Calculated properties

## ScPO4 (scandium(III) phosphate) (space group P6422, #181)
r2SCAN results
bulk modulus of elasticity: 95.1 GPa

## Ta5Mn4Co (space group P4/mmm)
r2SCAN results
single-crystal elastic constant C11: 462 GPa
single-crystal elastic constant C12: 136 GPa
single-crystal elastic constant C13: 144 GPa
single-crystal elastic constant C33: 441 GPa
single-crystal elastic constant C44: 99.4 GPa
single-crystal elastic constant C66: 104 GPa

## ThRe4P2 (thorium rhenium phosphide) (space group Cmmm, #65)
r2SCAN results
average interband contribution to Im(ε) in the 800–2500 nm range: 15

## In2Li2GeSe6 (space group Cc, #9)
r2SCAN and r2SCAN+rVV10 results
static dielectric constant ε0: 9.9

## RhCo2Ir2Al5 intermetallic (space group P4/mmm, #123)
TM results
net magnetization: 0.07 μB/atom

## ZrF4 (zirconium(IV) fluoride) (space group P21/c, #14), electron transport
r2SCAN+SOC results
maximum S²σ/τ at 300 K: 7.2 ×10¹⁰ W/(m K² s)
maximum S²σ/τ at 600 K: 17 ×10¹⁰ W/(m K² s)
maximum S²σ/τ at 900 K: 22 ×10¹⁰ W/(m K² s)

## Zr5Hg3 intermetallic (space group P4/mmm, #123)
r2SCAN results
net spin magnetic moment including spin–orbit interaction: 0.00 μB per formula unit

## RhSr8Si2O14 (space group C2, #5)
r2SCAN results
single-crystal elastic constant C46: 1.7 GPa

## SrBa3Sb2O9 (space group P-1, #2), O vacancy, Wyck. 2i, x/a = 0.05, y/b = 0.56, z/c = 0.23
DD-RSH-CAM results
remark: further charges may be stable
transition level ε(2+/0) measured from the VBM: 4.25 eV
transition level ε(2+/0) measured down from the CBM: 2.60 eV

## BiIrS2 (space group R-3m)
r2SCAN results
Vzz(Bi): 54.7 ×10²¹ V/m²
asymmetry parameter of the electric field gradient at Bi: 0.00
abs(CQ) for Bi: 558 MHz
highest NQR transition frequency for Bi: 93.1 MHz
asymmetry parameter of the electric field gradient at S: 0.00

## Y2VIr4Si3 (yttrium vanadium iridium silicide) (space group P-4m2, #115)
r2SCAN results
mean net atomic charge of Y from Bader analysis: 1.81 e
mean net atomic charge of V from Bader analysis: 1.12 e
mean net atomic charge of Ir from Bader analysis: -1.89 e
mean net atomic charge of Si from Bader analysis: 0.95 e

## Fm-3m LaMg3(100) on Im-3 IrAs3(100)
r2SCAN+rVV10 with HSE06 band edges results
remark: this method failed a lab check: a barrier's change between two metals on one substrate
ΦBn: 1.03 eV
ΦBp: -0.30 eV

## rutile magnesium difluoride (space group P42/mnm, #136), S substitutional on F
HSE06 results
remark: further charges may be stable
transition level ε(3+/+) measured from the VBM: 2.66 eV
transition level ε(3+/+) measured down from the CBM: 6.81 eV
transition level ε(+/0) measured from the VBM: 3.06 eV
transition level ε(+/0) measured down from the CBM: 6.41 eV
transition level ε(0/-) measured from the VBM: 5.65 eV
transition level ε(0/-) measured down from the CBM: 3.82 eV

## ZnGeAsP (space group I212121), electrons
HSE06+SOC results
Seebeck coefficient at 900 K and a carrier concentration of 1e+18 cm⁻³: -684 μV K⁻¹
Seebeck coefficient at 900 K and a carrier concentration of 1e+19 cm⁻³: -486 μV K⁻¹
Seebeck coefficient at 900 K and a carrier concentration of 1e+20 cm⁻³: -294 μV K⁻¹
Seebeck coefficient at 900 K and a carrier concentration of 1e+21 cm⁻³: -130 μV K⁻¹

## Ba2ZnF6 (space group Cmce)
r2SCAN results
abs(CQ) for Zn: 18.6 MHz
highest NQR transition frequency for Zn: 5.57 MHz

## K3Na3MnCl8 (potassium sodium manganese chloride) (space group R-3m, #166)
HSE06 results
computed energy band gap: 5.28 eV

## HgCu2SiSe3S (space group Cm, #8)
HSE06 results
computed minimum direct band gap: 1.08 eV

## ErHoGeBr2 (space group P3m1, #156)
r2SCAN+rVV10 results
shortest Er–Ge bond length: 2.82 angstrom
shortest Ho–Ge bond length: 2.83 angstrom
shortest Er–Br bond length: 2.92 angstrom
shortest Ho–Br bond length: 2.93 angstrom

## Na3PdIn2O6 (sodium palladium indium oxide) (space group C2/m, #12)
r2SCAN results
hole effective mass along the b axis: 4.9 m_e
effective mass of holes at an angle of 14° to [101]: 9.7 m_e
effective mass of holes at an angle of 15° to [10−1]: 18 m_e

## Hf2O3 (hafnium sesquioxide) (space group P-4m2, #115), without spin polarization
r2SCAN results
mean atomic volume: 11.0 Å^3/atom

## TaV2O6 (space group Amm2)
r2SCAN+U results
CBM effective mass: 5.50 m_e

## MgAgAu2 intermetallic (space group I4/mmm, #139)
r2SCAN results
ΔHf: -0.36 eV atom⁻¹

## C4H9NO2S (space group P-1, #2)
r2SCAN+rVV10 shifted to the HSE06 gap results
static refractive index n(0): 1.68
high-frequency dielectric constant: 2.83
RI at 589 nm: 1.70
long-wavelength refractive-index anisotropy: 0.136
birefringence at 589 nm: 0.145
constringence: 51

## WC-type MoP(10-10) on β-ZrMo2O8(001)
r2SCAN+rVV10 results
shortest film–substrate distance: 1.62 angstrom
interface dipole Δ: 0.0351 eV

## Sc3RuSi3 (scandium ruthenium silicide) (space group C2/m, #12)
r2SCAN results
plasma energy ħω_p: 2.39 eV
RMS Fermi velocity: 3.04 ×10⁵ m/s
ρ0λ product: 27.6 ×10⁻¹⁶ Ω m²
plasma frequency along the direction where it is lowest: 2.16 eV
ωp,max: 2.70 eV
ρλ product along the best axis: 22.1 ×10⁻¹⁶ Ω m²

## V4Ni3 intermetallic (space group P6/mmm, #191)
r2SCAN+rVV10 results
ΔHf: -0.19 eV atom⁻¹

## RhSbS (space group P213, #198)
PBEsol, with the gap widened to HSE06's results
high-frequency dielectric constant with the band gap corrected to the HSE06 value: 17.0
static relative permittivity εr with the bandgap opened to match HSE06: 23.1

## ZrRh3Si2 (zirconium rhodium silicide) (space group C2/m, #12)
r2SCAN results
mean net atomic charge of Zr from Bader analysis: 1.80 e
mean net atomic charge of Rh from Bader analysis: -1.04 e
mean net atomic charge of Si from Bader analysis: 0.66 e

## AgRuNi2C (space group P4/mmm)
HSE06 results
lowest zone-center optical phonon frequency (negative if imaginary): 106.9 cm-1

## Sb2S6O21 (space group P-1, #2), Mg substitutional on Sb, Wyck. 2i, x/a = 0.24, y/b = 0.08, z/c = 0.74
r2SCAN+rVV10 with HSE06 band edges results
remark: further charges may be stable
unpaired-electron count n_unp at a net charge of 0: 1
unpaired-electron count n_unp at a net charge of -1: 0.00

## Zr3TaZn8 (space group R3m)
r2SCAN results
magnitude of the Ta spin magnetic moment with spin-orbit coupling: 0.26 Bohr magnetons

## YbNbB2O6 (space group R-3, #148)
r2SCAN results
imaginary dielectric function ε2 (interband only) at 0.5 eV: 3.6
imaginary dielectric function ε2 (interband only) at 0.75 eV: 0.86
imaginary dielectric function ε2 (interband only) at 1 eV: 1.2
imaginary dielectric function ε2 (interband only) at 1.25 eV: 0.24
imaginary dielectric function ε2 (interband only) at 1.5 eV: 0.28
imaginary dielectric function ε2 (interband only) at 2 eV: 0.09